Calculated properties

| Formula | Symmetry | Method | Remark | Result |
|---|---|---|---|---|
| monoclinic RbRu2O5Cl | Cm | r2SCAN+rVV10 | - | volume of the unit cell (Z = 2) 306.0 Å³; volume per atom 17.00 Å³ |
| tetragonal SrSnBr4 | P4/nmm | MACE-MPA-0+D3(BJ) (machine-learned potential) | - | volume of the unit cell (Z = 2) 384.2 Å³ |
| rhombohedral ScHfRe3Al | R3m | r2SCAN meta-GGA | - | volume of the unit cell (hexagonal axes) 305.5 Å³; number of formula units Z 3; volume per atom 16.97 Å³ |
| rhombohedral Mo2Ru4CuAl | R-3m | HSE06 hybrid DFT | - | volume of the unit cell (hexagonal axes) 327.9 Å³; number of formula units Z 3 |
| tetragonal Ti10GaSb5 | I422 | r2SCAN meta-GGA | - | volume of the unit cell 578.9 Å³; number of atoms in the cell 32 |
| trigonal Fe7Al2 | P-3m1 | HSE06 hybrid DFT | - | volume of the unit cell (9 atoms) 114.3 Å³; volume per atom 12.70 Å³ |
| trigonal SrSbAsO6 | P312 | r2SCAN+rVV10 | - | volume of the unit cell (9 atoms) 120.1 Å³ |
| orthorhombic CsRbAl2BrCl5 | Imm2 | MACE-MPA-0 (machine-learned potential) | doubtful: it relaxed to a cell whose proportions differ from the given one's by over 8% | volume of the unit cell 685.2 Å³; number of atoms in the cell 20 |
| monoclinic YGa2N3 | C2/c | r2SCAN meta-GGA | - | volume of the unit cell (24 atoms) 273.6 Å³; volume per atom 11.40 Å³ |
| triclinic NiMn2SbO6 | P1 | PBE+U | - | volume of the unit cell 114.8 Å³; number of formula units Z 1; volume per atom 11.48 Å³ |
| tetragonal SrCrNiP2 | I-4m2 | r2SCAN meta-GGA | - | volume of the unit cell 172.3 Å³; number of formula units Z 2 |
| orthorhombic TiNiGe | Pnma | DFT (PBEsol) | - | volume of the unit cell 162.2 Å³; number of formula units Z 4 |